First-principles data

Cr3Te4 (R-3, #148) by SevenNet-0 (machine-learned potential) → conventional cell volume (hexagonal axes, Z = 6) 1014 Å³
Ti4Ni4In2BiSb (I-4, #82) by GGA-PBEsol → unit cell volume 411.4 Å³, number of atoms in the cell 24
VGaO2 (R-3m, #166) by GGA-PBEsol → volume of the conventional unit cell (hexagonal axes, 12 atoms) 128.7 Å³, volume per atom 10.73 Å³
BaYAgSe3 (Cmcm, #63) by r2SCAN meta-GGA → unit cell volume (Z = 4) 653.5 Å³
Cs3Sb (P63/mmc) by r2SCAN meta-GGA → unit-cell volume 450.2 Å³, number of formula units Z 2, volume per atom 56.28 Å³
Ag2HgGeSe4 (I-42m, #121) by GGA-PBEsol → unit cell volume 413.5 Å³, number of formula units Z 2
IrCo3Ni (Cm) by PET-OMat-S (machine-learned potential) → volume of the unit cell (Z = 2) 119.0 Å³
ordered In0.5Ga0.5Sb (P3m1, #156) by LAK → unit cell volume (8 atoms) 273.6 Å³
TaNbO4 (I4_1, #80) by r2SCAN meta-GGA → volume of the unit cell 561.1 Å³, number of formula units Z 8
FeGa2F9 (P-3m1) by HSEsol → unit cell volume 160.6 Å³, number of atoms in the cell 12
Cr23C6 (Fm-3m, #225) by optB86b-vdW → volume of the conventional unit cell (116 atoms) 1154 Å³, volume per atom 9.950 Å³
PbZn8Sn3O16 (P2, #3) by r2SCAN+rVV10 → unit cell volume 325.6 Å³, number of formula units Z 1, volume per atom 11.63 Å³
P2O3 (P21/c) by r2SCAN+rVV10 → volume of the unit cell 294.2 Å³, number of atoms in the cell 20
Ba3ThTl2Pb6 (P-3m1) by r2SCAN+rVV10 → volume of the conventional unit cell 419.3 Å³, number of atoms in the cell 12, volume per atom 34.94 Å³
copper (Fm-3m, #225) by DFT-LDA → cell volume 43.60 Å³, number of atoms in the cell 4
Zr2MoAu (P4/mmm, #123) by GGA-PBEsol → unit cell volume (Z = 1) 74.50 Å³
defect chalcopyrite HgAl2Te4 by GGA-PBEsol → cell volume 441.9 Å³, number of formula units Z 2
Sn2Pb3Si3 (Cmm2, #35) by SG4 → cell volume 485.2 Å³, number of formula units Z 2, volume per atom 30.32 Å³
Na2Mn2TeO6 (C2/m) by PBE+U → cell volume V (Z = 2) 292.6 Å³
ScBiS3 (R3c) by PET-OMAD-S (machine-learned potential) → unit cell volume (hexagonal axes, 30 atoms) 701.0 Å³
Tm2ScAs2 (P4/mbm, #127) by GGA-PBE → cell volume (10 atoms) 219.8 Å³
GdNi7O12 (Im-3) by r2SCAN+U → unit cell volume (Z = 2) 374.0 Å³
magnesium dodecaboride (Fm-3m, #225) by r2SCAN meta-GGA → conventional cell volume 408.7 Å³, number of atoms in the cell 52
Sc2HfInC (P4/mmm, #123) by vdW-DF-cx → volume of the unit cell (5 atoms) 91.07 Å³, volume per atom 18.21 Å³